When InLi3 (No. 166) is calculated with DFT-PBE, the unit cell volume (hexagonal axes) is 441.6 Å³ and the number of formula units Z is 6.